r2SCAN meta-GGA run on cubic MnNi3S4 in P-43m, cubic finished: mean atomic volume = 16.9 Å3/atom
DFT (PBEsol) run on trigonal PbLaCsF6 in P321, trigonal, P3 atomic arrangement with 40% mixed pairs finished: conduction-band effective mass = 0.79 m0